DFT results

formula; space group; method; result
ZrMnFe; Imma; DFT (r2SCAN); "unscreened plasma energy of free electrons 3.31 eV; least unscreened plasma energy over polarisations 3.17 eV; lowest plasmon 9.47 eV; sunlight absorbed by an opaque piece 41 %; daylight through a 10 nm film 17 %; width of hyperbolic range 0.00 eV"
YMgZn10; Pmmm; DFT (r2SCAN); "unscreened plasma energy of free electrons 5.32 eV; least unscreened plasma energy over polarisations 4.35 eV; lowest plasmon 12.23 eV; plasmonic quality −ε1/ε2 at 633 nm 0.16; sunlight absorbed by an opaque piece 33 %; daylight through a 10 nm film 15 %"
tetragonal Ca2Ni3CuAs4; No. 115; DFT (r2SCAN); "unscreened plasma energy of free electrons 4.07 eV; least unscreened plasma energy over polarisations 3.28 eV; lowest plasmon 16.31 eV; plasmonic quality −ε1/ε2 at 633 nm 0.68; sunlight absorbed by an opaque piece 43 %; daylight through a 10 nm film 56 %"
hexagonal ruthenium(III) bromide (RuBr3); No. 193; r²SCAN+rVV10; "unscreened plasma energy of free electrons 1.97 eV; least unscreened plasma energy over polarisations 0.88 eV; lowest plasmon 1.25 eV; width of clear window above plasmon 0.59 eV; sunlight absorbed by an opaque piece 74 %; daylight through a 10 nm film 59 %"
tetragonal Co2ZnGa; No. 123; DFT (r2SCAN); "unscreened plasma energy of free electrons 4.00 eV; lowest plasmon 16.75 eV; sunlight absorbed by an opaque piece 45 %; daylight through a 10 nm film 24 %; mean interband ε2 from 800 to 2500 nm 28"
Y3Mg3PtGe2; P-62m; DFT (r2SCAN); "unscreened plasma energy of free electrons 2.37 eV; least unscreened plasma energy over polarisations 1.75 eV; lowest plasmon 14.24 eV; sunlight absorbed by an opaque piece 50 %; daylight through a 10 nm film 29 %; width of hyperbolic range 0.00 eV"
Mg3Ni2Cu; Cmmm; DFT (r2SCAN); "unscreened plasma energy of free electrons 6.16 eV; least unscreened plasma energy over polarisations 5.15 eV; lowest plasmon 13.97 eV; plasmonic quality −ε1/ε2 at 633 nm 0.35; sunlight absorbed by an opaque piece 30 %; daylight through a 10 nm film 26 %"
rhombohedral Sr2Au6Ga3; No. 167; DFT (r2SCAN); "unscreened plasma energy of free electrons 3.42 eV; least unscreened plasma energy over polarisations 3.12 eV; lowest plasmon 10.45 eV; plasmonic quality −ε1/ε2 at 633 nm 0.46; sunlight absorbed by an opaque piece 35 %; daylight through a 10 nm film 27 %"
orthorhombic CuAu5Ga2; No. 55; DFT (r2SCAN); "unscreened plasma energy of free electrons 5.96 eV; least unscreened plasma energy over polarisations 4.80 eV; plasmonic quality −ε1/ε2 at 633 nm 0.80; sunlight absorbed by an opaque piece 26 %; daylight through a 10 nm film 23 %; width of hyperbolic range 0.00 eV"
tetragonal ScNi6B4; No. 121; DFT (r2SCAN); "unscreened plasma energy of free electrons 2.52 eV; least unscreened plasma energy over polarisations 1.79 eV; lowest plasmon 19.71 eV; plasmonic quality −ε1/ε2 at 633 nm 0.35; sunlight absorbed by an opaque piece 40 %; daylight through a 10 nm film 28 %"
tetragonal TiNb2Au; No. 123; DFT (r2SCAN); "unscreened plasma energy of free electrons 5.20 eV; least unscreened plasma energy over polarisations 4.12 eV; lowest plasmon 14.38 eV; plasmonic quality −ε1/ε2 at 633 nm 0.34; sunlight absorbed by an opaque piece 33 %; daylight through a 10 nm film 19 %"
Hf3NiGa2Al3; P-62m; DFT (r2SCAN); "unscreened plasma energy of free electrons 3.39 eV; least unscreened plasma energy over polarisations 2.77 eV; sunlight absorbed by an opaque piece 46 %; daylight through a 10 nm film 18 %; mean interband ε2 from 800 to 2500 nm 24"
orthorhombic Mg2ZnGa2; No. 38; DFT (r2SCAN); "unscreened plasma energy of free electrons 8.47 eV; least unscreened plasma energy over polarisations 7.54 eV; lowest plasmon 12.99 eV; plasmonic quality −ε1/ε2 at 633 nm 0.71; sunlight absorbed by an opaque piece 19 %; daylight through a 10 nm film 12 %"
ScZr5; Amm2; DFT (r2SCAN); "unscreened plasma energy of free electrons 3.00 eV; least unscreened plasma energy over polarisations 2.70 eV; lowest plasmon 7.37 eV; plasmonic quality −ε1/ε2 at 633 nm 0.09; sunlight absorbed by an opaque piece 38 %; daylight through a 10 nm film 16 %"
hexagonal Tb5Tl3; No. 193; DFT (r2SCAN); "unscreened plasma energy of free electrons 1.76 eV; least unscreened plasma energy over polarisations 1.55 eV; lowest plasmon 12.60 eV; sunlight absorbed by an opaque piece 49 %; daylight through a 10 nm film 29 %; width of hyperbolic range 0.00 eV"
monoclinic Nb2Mo2C3; No. 12; DFT (r2SCAN); "unscreened plasma energy of free electrons 4.08 eV; least unscreened plasma energy over polarisations 3.29 eV; lowest plasmon 23.97 eV; sunlight absorbed by an opaque piece 41 %; daylight through a 10 nm film 18 %; width of hyperbolic range 0.00 eV"